- monoclinic ordered Sr2.5Ca1.5Mn3FeO12 in Pm, monoclinic: r²SCAN+U formation energy -2.43 eV per atom
- monoclinic Ca7Co4N12Na5 in C2, monoclinic, neutral V_N defect, N-rich chemical potentials: r²SCAN formation energy 0.61 eV
- orthorhombic Bi3IrO7 in Cmcm, orthorhombic, P_Bi defect (4-fold site), site fraction 1/12: HSE (remark: doubtful: it includes the strain energy of another functional's geometry) substitution energy -1.03 eV
- KNpB12 in Fm-3m: r²SCAN interband ε2 (0.5 eV) 4.1, interband ε2 (0.75 eV) 3.6, interband ε2 (1 eV) 3.4, interband ε2 (1.25 eV) 3.2, interband ε2 (1.5 eV) 3.9, interband ε2 (2 eV) 3.5
- orthorhombic GaNbSi in Cmcm, orthorhombic: phonons alone in PBEsol, at 300 K mean free path of electrons at 300 K 15.3 nm
- triclinic Bi4O12Ti3 in P-1, triclinic: GGA-PBEsol shear modulus 53 GPa, Young's modulus 138 GPa
- V5O4(BO3)2 in P21212: r²SCAN+U field gradient Vzz (B) 2.86 ×10²¹ V/m², field gradient's asymmetry (B) 0.10, quadrupole coupling size (B) 2.81 MHz, highest NQR line (B) 1.41 MHz
- monoclinic BaGeO5Zr in C2/c, monoclinic: r²SCAN static dielectric constant 19.8
- monoclinic C6H14CuO8 in P2_1/c, monoclinic: HSE calculated least direct gap 4.40 eV
- InSbTe3 in R3m: r²SCAN+rVV10 bulk modulus 31 GPa
- tetragonal Fe3Ga2Mn3 in P-4m2, tetragonal: r²SCAN shear modulus 42 GPa, Young's modulus 112 GPa
- chalcopyrite MgSnAs2 in I-42d: r²SCAN refractive indices for light polarised (across c) 3.069, refractive indices for light polarised (along c) 3.188
- a-SnO2–In2O3–SiO2 (85.2 mol% SnO2, 9.3 mol% In2O3, 5.5 mol% SiO2): r²SCAN+rVV10 (remark: a learned potential made the glass; this method failed its lab check; its conductivities tend to be low) Allen-Feldman thermal conductivity (100 K) 0.418 W/(m K), Allen-Feldman thermal conductivity (150 K) 0.559 W/(m K), Allen-Feldman thermal conductivity (200 K) 0.657 W/(m K), Allen-Feldman thermal conductivity (250 K) 0.726 W/(m K), Allen-Feldman thermal conductivity (400 K) 0.833 W/(m K), Allen-Feldman thermal conductivity (500 K) 0.865 W/(m K)
- tetragonal Al3Fe4Ti in P4/mmm, tetragonal: r²SCAN resistivity times mean free path along worst axis 22.6 ×10⁻¹⁶ Ω m²
- orthorhombic AlRuTa in Imma, orthorhombic: r²SCAN lowest optical phonon at the zone centre (negative if imaginary) -88.17 cm⁻¹
- Zr4PtGa in I422: r²SCAN lattice constant a 6.710 Å, lattice constant c 5.403 Å, density 8.597 g/cm³, mean distance to the nearest neighbour 2.813 Å
- orthorhombic AuRh3Zn4 in Pmmm, orthorhombic: r²SCAN electrons per atom (filled shells, Rh 4d) 8.8, band centre from the Fermi level (filled shells, Rh 4d) -2.02 eV, electrons per atom (filled shells, Au 5d) 9.8, band centre from the Fermi level (filled shells, Au 5d) -5.25 eV, electrons per atom (filled shells, Zn 3d) 10, band centre from the Fermi level (filled shells, Zn 3d) -7.01 eV
- tetragonal MnMoNbTa(110) in P4mm, tetragonal, 6.6 Å slab: MS0 (remark: doubtful: it includes the strain energy of another functional's geometry) surface energy 2.88 J/m²
- rhombohedral Ga3O12Sc3W in R3, rhombohedral: r²SCAN volume 10.9 Å³ per atom
- orthorhombic LaN2Nb in Pnma, orthorhombic, neutral V_N defect, N-rich chemical potentials: r²SCAN formation energy 3.29 eV
- rhombohedral ordered Cd0.25Zn0.75S0.75Se0.25 in R3m, rhombohedral: Stillinger-Weber (force field) shear modulus (Hill average) 36.05 GPa, Young's modulus (Hill average) 93.89 GPa, elastic constant C11 127.8 GPa, elastic constant C12 53.21 GPa, elastic constant C13 52.79 GPa, elastic constant C33 139.9 GPa
- Mg2FeO2(BO3) in Pbam: r²SCAN+U and HSE06 static dielectric constant 11.0
- La2Fe3Sn5 in C2/m: r²SCAN states at Fermi level with spin-orbit coupling 0.43 per eV per atom
- Pb8Bi9Te9 in C2/m: r²SCAN+rVV10 volume 34.4 Å³ per atom
- tetragonal CoFeV6 in P4/mmm, tetragonal: r²SCAN absorption of a small sphere in water (400 to 700 nm) 9.4 μm²/μm³, absorption of a small sphere in water (700 to 1350 nm) 3.1 μm²/μm³
- tetragonal NV8 in P4_2/mnm, tetragonal, neutral v_V defect, 8i site at (0.11, 0.63, 0), V-rich conditions: r²SCAN formation energy 2.94 eV
- cubic MnSc2Se4 in Fd-3m, cubic: r²SCAN rms displacement along one axis at 0 K (Mn) 0.049 Å, rms displacement along one axis at 0 K (Sc) 0.049 Å, rms displacement along one axis at 0 K (Se) 0.043 Å
- chalcopyrite As2MgSi in I-42d, tetragonal: PBEsol, with the gap widened to HSE06's electronic permittivity with the gap widened to HSE06's 8.8, static permittivity with the gap widened to HSE06's 11.1
- tetragonal Al2AsBi in I-42d, tetragonal: r²SCAN+SOC (remark: The undoped crystal's own electrons and holes change the coefficient by 10 μV/K or more up to 10¹⁸ per cm³ at 900 K, and the second set's often at heavier doping and lower temperature too. Those values hang on the gap, and on giving electrons and holes the same relaxation time. r2SCAN usually makes a gap too narrow. HSE06 gives these bands a gap of 1.08 eV) undoped carriers of each sign (600 K) 2.9e+15 per cm³, undoped carriers of each sign (900 K) 1.6e+17 per cm³
- monoclinic Cd3SeTe2 in Cc, monoclinic: G0W0 from r²SCAN complexity factor of the holes by G0W0 1.3, hole mass by G0W0, in the lightest direction 0.42 mₑ, hole mass by G0W0, in the heaviest direction 0.63 mₑ, assured complexity factor of the holes by G0W0 1.3, assured density-of-states mass of the holes by G0W0 0.62 mₑ
- beta-Lu2O7Si2: r²SCAN highest polar longitudinal frequency 1172 cm-1
- tetragonal PPt5Sn in P4/mmm, tetragonal: r²SCAN bulk modulus 220 GPa